DFT results

CdZnO₂ (space group P3m1) | SevenNet-l3i5 (machine-learned potential) | unit cell volume: 117.3 Å³ | number of formula units Z: 2
TaZrC₂ (space group R3̄m) | PBEsol | unit cell volume (hexagonal axes, Z = 3): 140.9 Å³ | volume per atom: 11.74 Å³